Simulation summary

r²SCAN run on Sc5Ni4Ir (space group P4/mmm) finished: real part of the dielectric function at 633 nm = -2.3, imaginary permittivity ε″ at 633 nm = 7.8
r2SCAN with HSE06 band edges run on indium tellurate (In2TeO6) (space group P321), F-for-O substitution (F(O)), Wyckoff position 6g (0.13, 0.59, 0.27), chemical potential limit giving the lowest defect formation energy (remark: further charges may be stable) finished: energy of formation for net charge +1 with the electron chemical potential at the VBM = -2.08 eV, energy of formation for net charge -1 with the electron chemical potential at the VBM = 4.69 eV
r2SCAN+U run on SrFeF5 (space group P21/c) finished: V_zz(Sr) = 3.53 ×10²¹ V/m², EFG asymmetry parameter η at the Sr site = 0.21, magnitude of e²qQ/h at the Sr site = 26.1 MHz, frequency of the uppermost Sr NQR line = 4.33 MHz, V_zz(Fe) = 6.80 ×10²¹ V/m², EFG asymmetry parameter η at the Fe site = 0.11
r²SCAN run on Ba6AgAu2N (space group R3) finished: modulus of elasticity in shear = 7.3 GPa, Young's modulus (Y) = 19.7 GPa, Poisson's coefficient ν = 0.36, crystallographic density D_x = 5.60 g/cc, bulk modulus −V(∂P/∂V) = 22.8 GPa, universal anisotropy index A^U = 1.3
HSE06 run on diamond cubic elemental silicon, substitutional In atom next to a substitutional B atom (In(Si)–B(Si)) finished: total magnetic moment in charge state -1 = 1 Bohr magnetons, total magnetic moment in charge state -2 = 0 Bohr magnetons
r2SCAN+rVV10 run on C9H12CuN2O7 (space group P-1) finished: V_zz(Cu) = -13.4 ×10²¹ V/m², EFG asymmetry parameter η at the Cu site = 0.33, magnitude of e²qQ/h at the Cu site = 71.2 MHz, frequency of the uppermost Cu NQR line = 36.2 MHz
r2SCAN + spin-orbit coupling run on Sn(NH2)2F2 (space group C2/m), holes finished: thermoelectric power at 300 K and a carrier density of 1e+18 cm⁻³ = 696 μV/K, thermoelectric power at 300 K and a carrier density of 1e+19 cm⁻³ = 497 μV/K, thermoelectric power at 300 K and a carrier density of 1e+20 cm⁻³ = 301 μV/K, thermoelectric power at 300 K and a carrier density of 1e+21 cm⁻³ = 114 μV/K
r2SCAN+rVV10 run on C11H17NO6 (space group P21) finished: shortest C–H distance = 1.09 Å, shortest C–O distance = 1.21 Å, shortest C–N distance = 1.36 Å
r²SCAN run on ordered Hf0.5Ti2.5Ru2 (space group P4/mmm) finished: E_form = -0.7 eV/atom
r²SCAN run on CaMgCo2Ge2 (space group P-3m1) finished: net magnetization = 0.0 μB per atom
r2SCAN+U run on MnGe2O6 (space group C2/c) finished: antiferromagnetic transition temperature = 17 K, magnetic ordering temperature in the mean-field approximation = 34 K, Curie–Weiss θ = -2.9 K, magnon bandwidth = 8.4 meV, largest spin-wave velocity = 1.9 km s⁻¹, minimum spin-wave velocity = 0.85 km s⁻¹
r²SCAN run on Zr2Ta2FeCo (space group P422), 2 + 2 superlattice finished: E_form = 0.0 eV/atom
PBEsol run on IrPt2Cu2 (space group P21/m) finished: E_form = -0.1 eV/atom
BEEF-vdW run on La2PtCu3 (space group Pmm2) finished: density of states N(E) averaged over approximately E_F ± 0.4 eV = 0.669 states/eV per atom
B3PW91 run on SiTeS (space group C2) finished: calculated energy gap = 2.2 eV
r²SCAN run on Ca3Mg4In4 (space group Immm) finished: ω_p = 3.77 eV, √⟨v_F²⟩ = 5.38 ×10⁵ m/s, resistivity–mean free path product (ρλ) = 19.9 ×10⁻¹⁶ Ω m², min. plasma freq. = 3.25 eV, maximum plasma frequency = 4.55 eV, ρ_0λ along the best axis = 13.8 ×10⁻¹⁶ Ω m²